DFT results

Formula & Space group & Case & Functional & Remark & Result \\
\hline
CeMgPN & #166 & - & r2SCAN shifted to the HSE06 gap & - & n_o(589 nm) 4.42; refractive index n_c at 589 nm 4.65 \\
Y₃Au₃Bi₄ & #220 & - & r2SCAN+rVV10 & - & elastic tensor component C11 130 GPa; elastic tensor component C12 56.3 GPa; elastic tensor component C44 40.6 GPa \\
Fm-3m Ar(111) on P6322 SrTa4O11(11-20) & - & - & r2SCAN+rVV10 & - & closest atomic contact across the interface 3.13 Å \\
BaPdZn2 & Cmcm & - & r²SCAN & - & (ρλ)_max (worst transport axis) 32.1 ×10⁻¹⁶ Ω m² \\
Hf₁₈.₁₈La₁₈.₁₈O₆₃.₆₄ glass & - & electrons trapped by the film itself, mean over sites & r²SCAN & the same calculation in HSE06 failed its lab check; a learned potential made the glass & trap level E_t − E_v (0/-) 3.78 eV; trap level E_t − E_v (-/2-) 4.03 eV; trap level E_t − E_v (0/2-) 3.91 eV \\
Rb₃Sr₂NpO₆ & #12 & - & r2SCAN+U & - & mean Bader charge on rubidium atoms 0.81 e; mean Bader charge on strontium atoms 1.57 e; mean Bader charge on neptunium atoms 2.60 e; mean Bader charge on oxygen atoms -1.36 e \\
K₂NbSbO₆ & #225 & on the lattice of K2NbBiO6 & GW (G0W0@r2SCAN) & - & calculated minimum direct band gap 3.289 eV \\
Cs₃PbZn₂F₉ & #164 & - & r2SCAN shifted to the HSE06 gap & - & refractive index n (λ → ∞) 1.65; clamped-ion dielectric permittivity ε(∞) 2.71; refractive index n (λ = 589 nm) 1.66; long-wavelength refractive-index anisotropy 0.002; birefringence (λ = 589 nm) 0.002; Abbe number (ν_d) 51 \\
Ag2CuCoO4 & P2/m & - & r2SCAN+U & - & energy above the ground-state hull 13 meV atom⁻¹; mass density 7.40 g/cm³ \\
Tl₃Cu₃Ta₂S₈ & #5 & Pb on the Tl site (Pb_{Tl}), site 4c at 0.18 0.51 0.21, in the growth that favours it most & r2SCAN+rVV10 with HSE06 band edges & - & defect formation energy ΔH_D,q (q = +1, E_F = E_V) -0.64 eV; defect formation energy ΔH_D,q (q = -1, E_F = E_V) 3.64 eV; defect formation energy ΔH_D,q (q = -2, E_F = E_V) 6.53 eV; defect formation energy ΔH_D,q (q = -3, E_F = E_V) 9.37 eV \\
Ag₈SF₆ & #148 & - & r2SCAN + spin-orbit coupling & The undoped crystal's own electrons and holes change the coefficient by 10 μV/K or more up to 10¹⁸ per cm³ at 300 K, up to 10²⁰ at 600 K and up to 10²⁰ at 900 K, and the second set's often at heavier doping and lower temperature too. Those values, of which some even have their sign reversed, hang on the gap, and on giving electrons and holes the same relaxation time. r2SCAN usually makes a gap too narrow. HSE06 gives these bands a gap of 1.08 eV & S_undoped(300 K) with DOS scattering -513 uV/K; S_undoped(600 K) with DOS scattering -262 uV/K; S_undoped(900 K) with DOS scattering -187 uV/K \\
C₆H₅N₂Cl & #2 & - & r2SCAN+rVV10 & - & n(Cl 3p) per atom summed over filled states 5.7; Cl 3p-band center vs. VBM (occupied states) -0.26 eV \\